DFT results

Crystal & Space group & System & Theory & Remark & Result \\
\hline
BiNi$_2$Te$_3$ & P$\bar{3}$m1, No. 164 & - & HSE06 hybrid DFT & - & calculated bandgap energy 0.0 eV \\
Mg$_3$BN$_3$ & P4/mmm, No. 123 & hole-type charge carriers & r²SCAN+SOC & The undoped crystal's own electrons and holes change the coefficient by 10 μV/K or more up to 10¹⁸ per cm³ at 600 K and up to 10¹⁹ at 900 K, and the second set's often at heavier doping and lower temperature too. Those values, of which some even have their sign reversed, hang on the gap, and on giving electrons and holes the same relaxation time. r2SCAN usually makes a gap too narrow. HSE06 gives these bands a gap of 1.26 eV & Seebeck coefficient at 600 K and a carrier concentration of 1e+18 cm⁻³ 642 uV/K; Seebeck coefficient at 600 K and a carrier concentration of 1e+19 cm⁻³ 578 uV/K; Seebeck coefficient at 600 K and a carrier concentration of 1e+20 cm⁻³ 381 uV/K; Seebeck coefficient at 600 K and a carrier concentration of 1e+21 cm⁻³ 186 uV/K \\
MgLa$_2$Pt$_2$Al$_3$ (0 1 0) & Cm, No. 8 & film thickness 4.3 Å & r2SCAN meta-GGA & - & calculated bandgap energy 0.0 eV \\
EuSi$_2$ & P6/mmm, No. 191 & - & r2SCAN meta-GGA & - & absorption cross section per unit volume of a small sphere in water from 400 to 700 nm 24 μm²/μm³; absorption cross section per unit volume of a small sphere in water from 700 to 1350 nm 3.4 μm²/μm³ \\
RbPu$_3$F$_{10}$ & C2/m, No. 12 & - & r²SCAN+U & - & average Bader volume of Rb 25.6 Å3; average Bader volume of Pu 17.6 Å3; average Bader volume of F 14.4 Å3 \\
W$_2$IrPtNi$_2$ & P4mm, No. 99 & - & LAK & - & calculated bandgap energy 0.0 eV \\
Ag$_2$MgGeSe$_4$ & I$\bar{4}$, No. 82 & at T = 300 K & r²SCAN+rVV10 & - & κ$_L$ along a in a single 100 nm grain 0.41 W m⁻¹ K⁻¹; lattice thermal conductivity along the b axis within a single 100 nm grain 0.41 W m⁻¹ K⁻¹; c-axis lattice thermal conductivity of a single 100 nm grain 0.36 W m⁻¹ K⁻¹ \\
C$_{15}$H$_6$BrF$_4$N & P$\bar{1}$, No. 2 & - & r²SCAN+rVV10 & - & distance to the convex hull 368 meV/atom; cohesive energy per atom 5.37 eV/atom; mass density 1.97 g cm⁻³ \\
Mn4Fe2P3 & Amm2 & - & r2SCAN meta-GGA & - & formation enthalpy -0.5 eV/atom \\
TaNiB$_2$ (1 0 0) & Pnma, No. 62 & Ta-terminated, with B beneath & r2SCAN meta-GGA & - & electron work function 4.1 eV \\
MgAu$_2$ & Cmcm, No. 63 & - & r2SCAN meta-GGA & - & reflectance dip wavelength 400 nm; R at the reflectance dip 34 % \\
Ga$_2$SeS$_2$ & Imm2, No. 44 & hole-type charge carriers & HSE06+SOC & - & Seebeck coefficient at 600 K and a carrier concentration of 1e+18 cm⁻³ 646 uV/K; Seebeck coefficient at 600 K and a carrier concentration of 1e+19 cm⁻³ 448 uV/K; Seebeck coefficient at 600 K and a carrier concentration of 1e+20 cm⁻³ 256 uV/K; Seebeck coefficient at 600 K and a carrier concentration of 1e+21 cm⁻³ 95 uV/K \\
R-3m Bi2Se3(0001) on P-3m1 Ge2Sb2Te5(0001) & - & - & r²SCAN+rVV10 & - & work of separation W$_{sep}$ 0.33 J m-2; shortest interatomic distance across the interface 3.72 Å \\
TlGdS$_2$ & R$\bar{3}$m, No. 166 & - & r²SCAN+rVV10 & - & avg. spin mag. moment per Gd (own + induced) 7 μB \\
Rb$_3$NaOs$_2$O$_8$ & P$\bar{3}$m1, No. 164 & - & r2SCAN meta-GGA & - & distance to the convex hull 53 meV/atom; cohesive energy per atom 4.52 eV/atom; mass density 5.16 g cm⁻³; SOC-corrected formation energy -1.503 eV/atom \\
C$_2$H$_7$CmO$_8$S & P$\bar{1}$, No. 2 & - & r²SCAN+rVV10 & - & average Bader volume of Cm 16.2 Å3; average Bader volume of H 3.2 Å3; average Bader volume of C 7.5 Å3; average Bader volume of O 14.9 Å3; average Bader volume of S 3.4 Å3 \\
Rb$_3$BiSe$_3$ & P2$_1$3, No. 198 & neutral missing Se atom (V$_{\mathrm{Se}}$), under selenium-rich conditions & r²SCAN+rVV10 & - & formation enthalpy 2.4 eV \\
MgSnO3 & P21/m & +1.5% biaxial strain in the (001) plane & MACE-MPA-0+D3(BJ) (machine-learned potential) & - & wavenumber of the lowest-lying optical phonon at the Brillouin zone centre (negative if imaginary) 95.50 1/cm \\
Fe$_2$GaCl$_8$ & Cm, No. 8 & - & r²SCAN+U+rVV10 & - & distance to the convex hull 118 meV/atom; mass density 2.77 g cm⁻³ \\
A-type Nd$_2$O$_3$ & - & - & r²SCAN+rVV10 & - & shear modulus 51 GPa; Young's modulus (Y) 136 GPa \\
La$_2$Mg$_3$Ag$_2$ & C2/m, No. 12 & - & r2SCAN meta-GGA & - & magnetization 0.024 T; spin polarization at E$_F$ 15 % \\
P$\bar{4}$m2 Si$_3$Ge(210) [diamond structure (310)]/Pnma AlO$_2$H(100) interface & - & - & r²SCAN+rVV10 with HSE06 band edges & - & valence band offset (Si$_3$Ge relative to AlO$_2$H) 3.89 eV; conduction band offset (Si$_3$Ge relative to AlO$_2$H) -3.14 eV \\
Hf3NiGe3 & C2/m & (10-1) surface, no spin & r2SCAN meta-GGA & - & electron work function 3.8 eV \\
NaBaGa$_3$N$_4$ & P2/m, No. 10 & - & r2SCAN meta-GGA & - & calculated E$_g$ (direct) 1.04 eV \\